rhombohedral Mn2NiMoO6 (R3); optB88-vdW (remark: doubtful); magnetic moment per formula unit: 7.70 μB